According to r2SCAN+rVV10, a-In–Ge–Se (13 at.% In, 22 at.% Ge and 65 at.% Se) (remark: a learned potential made the glass) has a mean Born charge (Ge) of 2.49 e, a mean Born charge (In) of 2.89 e and a mean Born charge (Se) of -1.42 e. At the TM level, Al6Cu2NiPt (P3m1) shows a density of states within about 0.2 eV of the Fermi level of 0.198 states/eV per atom. According to AM05, Mo2MnVPt4 (Cmmm) (on the lattice of Ta2MnVPt4) has a calculated band gap of 0.00 eV. At the r2SCAN with HSE06 band edges level, a missing phosphorus atom in AsMg2P3Si2 (C2) (multiplicity 4, Wyckoff letter c, fractional position 0.25, 0.26, 0.71) (remark: further charges may be stable) shows a zero phonon line (hole capture at charge 0) of 1.04 eV, a relaxation energy (hole capture at charge 0) of 0.31 eV, a mean phonon energy (hole capture at charge 0) of 28 meV, a lower bound on the Huang Rhys factor (hole capture at charge 0) of 11.1, a classical barrier to nonradiative capture (hole capture at charge 0) of 0.42 eV and an emission peak if radiative (hole capture at charge 0) of 0.72 eV. At the DD-PBE0 level, BiIn2LaO6 (Pmn2_1) (+1% (010) biaxial strain) shows an onset of strong absorption (10 per μm) of 4.589 eV, a reflectance at 589 nm of 15.75 %, a refractive index at 589 nm of 2.316, an extinction coefficient at 589 nm of 0.000, a refractive index at 193 nm of 2.558 and an extinction coefficient at 193 nm of 1.274. At the r2SCAN+rVV10 level, a-ZrHfTiLaOx (Zr:Hf:Ti:La = 37:27:19:17) (remark: a learned potential made the glass) shows an electronic dielectric constant of 4.68 and a static dielectric constant of 25.3. According to HSE06 hybrid DFT, BaGaAlSe4 (P4/nbm) has an electronic permittivity of 5.10, a refractive index of 2.26, a birefringence of 0.190, a reflectance below the gap of 0.149 and an electronic polarisability of 27.6 Å³ per formula unit. At the r2SCAN+rVV10 with HSE06 band edges level, InGaAs2(100) (P-4m2) [zincblende (110)] covered by SrSe(100) (Fm-3m) shows a valence offset (film less substrate) of -1.17 eV and a conduction offset (film less substrate) of 1.21 eV.